Calculated properties

[DFT (r2SCAN)] BeZn₈As₆ [P2₁]: total magnetization = 0.00 μB per formula unit
[DFT (r2SCAN)] Zr₆Fe₂Ga [Immm]: total magnetization = 0.41 μB per formula unit